First-principles data

Within Boltzmann equation in r²SCAN+U, MgMnO3 (R-3) (remark: without scattering by spins) is found to have a ratio of the best direction's lattice thermal conductivity to the worst's at 300 K by the Boltzmann equation in r2SCAN+U of 1.33, a lattice thermal conductivity in its worst direction at 300 K by the Boltzmann equation in r2SCAN+U of 18.34 W/(m K) and a mean lattice thermal conductivity in r2SCAN+U at 300 K of 22.4 W/(m K).